compound & space group & method & result \\
\hline
CuCNSe & R3m & PET-OMAD-S (machine-learned potential) & entropy at 298.15 K 118.64 J/(mol K) \\
Ru7IrO16 & Immm & r2SCAN & volume V at room temperature 10.58 Å3/atom; mass density at room temperature 7.56 g/cm3; bulk modulus without zero-point or thermal effects 261 GPa; B(0 K) 254 GPa; B(300 K) 253 GPa; constant-pressure heat capacity at room temperature 439 J/(mol K) \\